Crystal & Symmetry & Method & Hole density of states mass [m_e] & Effective density of valence states at 300 K [per cm³] & Distance to the next valence band [eV] \\
\hline
monoclinic InBr2Cl & Cm, #8 & r2SCAN+rVV10 & 5.9 & 3.6e+20 & 0.00 \\
monoclinic Zn2SeO7Te & P21, #4 & r2SCAN meta-GGA & 18 & 1.9e+21 & 0.00 \\